Simulation summary

Ga3Co4Mn (R-3m) | r²SCAN | resistivity–mean free path product along the worst axis: 216 ×10⁻¹⁶ Ω m²
Ga3Ag2Sc3 (Cmcm) | r²SCAN | resistivity–mean free path product along the worst axis: 21.0 ×10⁻¹⁶ Ω m²
YbBO3H (P21/c) | r²SCAN | resistivity–mean free path product along the worst axis: 523 ×10⁻¹⁶ Ω m²
CaZn4Ge3 (P4/mmm) | r²SCAN | resistivity–mean free path product along the worst axis: 37.1 ×10⁻¹⁶ Ω m²
GaCuSrGe2 (I-4m2) | r²SCAN | resistivity–mean free path product along the worst axis: 40.8 ×10⁻¹⁶ Ω m²
Au3NiY2 (Pmm2) | r²SCAN | resistivity–mean free path product along the worst axis: 15.3 ×10⁻¹⁶ Ω m²
Ta3TiSc4N8 (R-3m) | r²SCAN | resistivity–mean free path product along the worst axis: 13.7 ×10⁻¹⁶ Ω m²
PdLa2 (Pnma) | r²SCAN | resistivity–mean free path product along the worst axis: 31.3 ×10⁻¹⁶ Ω m²
La2PdPt3Zn4 (P-4m2) | r²SCAN | resistivity–mean free path product along the worst axis: 23.6 ×10⁻¹⁶ Ω m²
Ir5Y2B4 (Fmmm) | r²SCAN | resistivity–mean free path product along the worst axis: 30.4 ×10⁻¹⁶ Ω m²
Y3ZrPt12 (P4/mmm) | r²SCAN | resistivity–mean free path product along the worst axis: 18.7 ×10⁻¹⁶ Ω m²
La6Mg2CoN (I4/m) | r²SCAN | resistivity–mean free path product along the worst axis: 33.6 ×10⁻¹⁶ Ω m²
Ca2BiSb2 (P4/mbm) | r2SCAN+rVV10 | resistivity–mean free path product along the worst axis: 29.4 ×10⁻¹⁶ Ω m²
Hf5In4Al (P4/mmm) | r²SCAN | resistivity–mean free path product along the worst axis: 49.9 ×10⁻¹⁶ Ω m²
Sc4SbTe3 (I4/mmm) | r2SCAN+rVV10 | resistivity–mean free path product along the worst axis: 31.9 ×10⁻¹⁶ Ω m²
NaAlSi (P4/nmm) | r²SCAN | resistivity–mean free path product along the worst axis: 985 ×10⁻¹⁶ Ω m²
Ta3CrS6 (P6322) | r²SCAN | resistivity–mean free path product along the worst axis: 115 ×10⁻¹⁶ Ω m² | transport spin polarisation: 48 %
AgPdSrGe2 (I-4m2) | r²SCAN | resistivity–mean free path product along the worst axis: 15.2 ×10⁻¹⁶ Ω m²
Ru2GeAs (Pmc21) | r²SCAN | resistivity–mean free path product along the worst axis: 42.9 ×10⁻¹⁶ Ω m²
Pt3Rh2 (I4/mmm) | r²SCAN | resistivity–mean free path product along the worst axis: 9.19 ×10⁻¹⁶ Ω m²
InZnHf2 (P4/mmm) | r²SCAN | resistivity–mean free path product along the worst axis: 19.1 ×10⁻¹⁶ Ω m²
Ga4Zn3PdLa2 (P-4m2) | r²SCAN | resistivity–mean free path product along the worst axis: 19.7 ×10⁻¹⁶ Ω m²
Sc2PtGe (P21/m) | r²SCAN | resistivity–mean free path product along the worst axis: 294 ×10⁻¹⁶ Ω m²
MnMoTa4 (P4/mmm) | r²SCAN | resistivity–mean free path product along the worst axis: 18.8 ×10⁻¹⁶ Ω m²
Pd3Ni2Ti (Cmmm) | r²SCAN | resistivity–mean free path product along the worst axis: 17.3 ×10⁻¹⁶ Ω m² | transport spin polarisation: 14 %
Ga3Fe3Mn2 (Pmmm) | r²SCAN | resistivity–mean free path product along the worst axis: 15.9 ×10⁻¹⁶ Ω m² | transport spin polarisation: 66 %
Ga2Au8Ge (C2/m) | r²SCAN | resistivity–mean free path product along the worst axis: 18.6 ×10⁻¹⁶ Ω m²
Ta5Ti5Ge6 (Amm2) | r²SCAN | resistivity–mean free path product along the worst axis: 40.7 ×10⁻¹⁶ Ω m²
SnIrBa (P21/c) | r²SCAN | resistivity–mean free path product along the worst axis: 62.6 ×10⁻¹⁶ Ω m²
BiGa2Ca (P4/mmm) | r²SCAN | resistivity–mean free path product along the worst axis: 11.8 ×10⁻¹⁶ Ω m²
V2AgBr6 (P-31m) | r2SCAN+U+rVV10 | resistivity–mean free path product along the worst axis: 326 ×10⁻¹⁶ Ω m² | transport spin polarisation: 100 %
Zn3Cu7Ir (Cm) | r²SCAN | resistivity–mean free path product along the worst axis: 22.2 ×10⁻¹⁶ Ω m²